Calculated properties

* hexagonal Mn3HfB2 (P6/mmm, No. 191): r²SCAN states at the Fermi level per eV per atom of its element (Hf 5d) 0.44, states at the Fermi level per eV per atom of its element (Mn 3d) 0.63, states at the Fermi level per eV per atom of its element (B 2p) 0.079
* tetragonal PtY2Si2 (P4/mbm, No. 127): r²SCAN states at the Fermi level per eV per atom of its element (Y 4d) 0.58, states at the Fermi level per eV per atom of its element (Pt 5d) 0.13, states at the Fermi level per eV per atom of its element (Si 3p) 0.070